DFT results

compound	symmetry	method	root-mean-square displacement of Na along one axis at 0 K [Å]	root-mean-square displacement of Pb along one axis at 0 K [Å]	root-mean-square displacement of O along one axis at 0 K [Å]
Na6PbO5	I4mm	DFT (r2SCAN)	0.064	0.029	0.063